Computed values

* MgZn$_{2}$O$_{3}$ (P2/m): PBE unit cell volume (12 atoms) 119.8 Å³
* SiO(SO3) (P21/c): r2SCAN unit cell volume 344.4 Å³, number of formula units Z 4
* Mg$_{3}$Y (Pm$\bar{3}$m): PBEsol unit cell volume 99.14 Å³, number of formula units Z 1
* LiPuH$_{2}$Cl$_{8}$ (P$\bar{1}$): r²SCAN+rVV10 unit cell volume 278.0 Å³, number of atoms in the cell 12, volume per atom 23.17 Å³
* La$_{4}$Ga$_{3}$Sn (Pmm2): PBEsol unit cell volume (8 atoms) 222.8 Å³
* HgSe (C2/m): optB88-vdW unit cell volume (Z = 4) 209.6 Å³, volume per atom 26.20 Å³
* layered perovskite Sr$_{2}$Nb$_{2}$O$_{7}$ (Cmc2$_{1}$): r2SCAN unit cell volume (Z = 4) 610.7 Å³
* SrScIn (P4/nmm): PET-OMAD-S (machine-learned potential) unit cell volume 186.3 Å³, number of atoms in the cell 6
* Al$_{3}$UMo$_{4}$O$_{20}$ (P$\bar{1}$): r²SCAN+U unit cell volume (56 atoms) 841.1 Å³, volume per atom 15.02 Å³
* Ti6IrCu (I4/mmm): PBEsol unit cell volume (16 atoms) 244.9 Å³
* Ni$_{3}$Al$_{7}$ (Im$\bar{3}$m): PBEsol unit cell volume 574.8 Å³, number of formula units Z 4, volume per atom 14.37 Å³
* AgP$_{3}$ (I$\bar{4}$2d): r2SCAN unit cell volume (16 atoms) 311.7 Å³